- Na4TbY3S8 [R-3m]: r2SCAN convex hull distance ΔE_hull 0.0 meV per atom, ρ_calc 3.54 g/cm³
- In3CoTi4 [No. 123]: r2SCAN ΔEf -0.25 eV/atom
- PdCsS [No. 12]: r2SCAN+rVV10 ΔEf -0.85 eV/atom
- (110)-oriented AlGd surface [No. 63], terminated by a half layer of Gd, with a half layer of Gd and Al beneath: r2SCAN work function 3.15 eV
- Ga2CaSe2S2 [No. 66], free holes: r2SCAN with spin–orbit coupling maximum power factor divided by relaxation time at 300 K 9.3 ×10¹⁰ W/(m K² s), maximum power factor divided by relaxation time at 600 K 23 ×10¹⁰ W/(m K² s), maximum power factor divided by relaxation time at 900 K 35 ×10¹⁰ W/(m K² s)
- α-Mo3Eu2O12: HSE06 computed min. direct gap 3.13 eV
- IrY3B7 [No. 63]: r2SCAN computed Eg (with SOC) 0.00 eV
- Ga2B2P3Sb [No. 160]: HSEsol computed smallest valence-to-conduction band gap at the same k-point 1.301 eV